Calculated properties

According to DFT (r2SCAN), Cu3NiTi8S16 (R3m) has a N(E_F) of 0.49 per eV per atom.